DFT results

Calculations on SnZnTeO6 (space group P321) with DFT-r2SCAN yield an elastic constant (C11) of 282 GPa, an elastic constant (C12) of 129 GPa, an elastic constant (C13) of 111 GPa, an elastic constant (C33) of 200 GPa, an elastic constant (C44) of 61.0 GPa and an elastic constant (C14) of 15.6 GPa.